compound & symmetry & theory & states at the Fermi level [per eV per atom] \\
\hline
La3CuO & Pnma & r2SCAN meta-GGA & 0.63 \\
Ta2La3As2N4 & No. 139 & r2SCAN meta-GGA & 0.13 \\
Pt6Ni5 & No. 10 & r2SCAN meta-GGA & 0.89 \\
Ni4GeP & No. 62 & r2SCAN meta-GGA & 0.40 \\